Computed values

[optB86b-vdW] CoAlSi in P21/m: cell volume = 81.28 Å³, number of atoms in the cell = 6